{"formula": "Pd2Ni3Ir3Si8", "sg": "Cm, monoclinic", "xc": "GGA-PBEsol", "volume of the conventional unit cell [Å³]": 428.7, "number of atoms in the cell": 32}
{"formula": "PdPt3Sn4S4", "sg": "P1, triclinic", "xc": "r2SCAN+rVV10", "volume of the conventional unit cell [Å³]": 231.4, "number of formula units Z": 1, "volume per atom [Å³]": 19.28}
{"formula": "Ga5P4As", "sg": "Cm, monoclinic", "xc": "MACE-MPA-0+D3(BJ) (machine-learned potential)", "volume of the conventional unit cell [Å³]": 414.6, "number of atoms in the cell": 20, "volume per atom [Å³]": 20.73}
{"formula": "Ba2PtGa", "sg": "R3m, rhombohedral", "xc": "r2SCAN+D3(BJ)-ATM", "volume of the conventional unit cell (hexagonal axes, Z = 3) [Å³]": 456.9}
{"formula": "Cu2MgGeSe4", "sg": "I-42m", "xc": "B3PW91", "volume of the conventional unit cell (16 atoms) [Å³]": 368.1}
{"formula": "ScAu2", "sg": "I4/mmm, tetragonal", "xc": "GGA-PBEsol", "volume of the conventional unit cell [Å³]": 107.0, "number of atoms in the cell": 6}
{"formula": "Sr2ZrPbO6", "sg": "Amm2, orthorhombic", "xc": "r2SCAN+rVV10", "volume of the conventional unit cell (20 atoms) [Å³]": 292.1, "volume per atom [Å³]": 14.60}
{"formula": "Pt3SSe5", "sg": "R3, rhombohedral", "xc": "optB88-vdW", "volume of the conventional unit cell (hexagonal axes) [Å³]": 578.5, "number of atoms in the cell": 27}